First-principles data

ZnNi2Ge2 (#164); r2SCAN; electronic density of states at the Fermi level N(E_F): 0.23 per eV per atom
Mn2CaRbBr8 (#147); r2SCAN+U+rVV10; electronic density of states at the Fermi level N(E_F): 0.80 per eV per atom
Ti4BC2 (Cmcm); r2SCAN; electronic density of states at the Fermi level N(E_F): 0.53 per eV per atom
V2TaTe6 (#12); r2SCAN+rVV10; electronic density of states at the Fermi level N(E_F): 0.37 per eV per atom
NbTaTi (#42); r2SCAN; electronic density of states at the Fermi level N(E_F): 1.38 per eV per atom
NiLa3Si3 (#44); r2SCAN; electronic density of states at the Fermi level N(E_F): 0.63 per eV per atom
ZnNi2Sc8 (#12); r2SCAN; electronic density of states at the Fermi level N(E_F): 0.84 per eV per atom
Co6VSi (#123); r2SCAN; electronic density of states at the Fermi level N(E_F): 0.96 per eV per atom
CuPtCa2 (#38); r2SCAN; electronic density of states at the Fermi level N(E_F): 0.33 per eV per atom
GaTi4Ge7 (#119); r2SCAN; electronic density of states at the Fermi level N(E_F): 0.21 per eV per atom
AgZnGa3 (Cmcm); r2SCAN; electronic density of states at the Fermi level N(E_F): 0.25 per eV per atom
Sn3Pt8La3 (#12); r2SCAN; electronic density of states at the Fermi level N(E_F): 0.40 per eV per atom
YbCaCs2As2 (#115); r2SCAN+rVV10; electronic density of states at the Fermi level N(E_F): 0.22 per eV per atom
Hf3Po2 (I4/mmm); r2SCAN+rVV10; electronic density of states at the Fermi level N(E_F): 0.58 per eV per atom
Sr3Zn2 (P4/mbm); r2SCAN; electronic density of states at the Fermi level N(E_F): 0.92 per eV per atom
AlZn2Zr2 (#127); r2SCAN; electronic density of states at the Fermi level N(E_F): 0.56 per eV per atom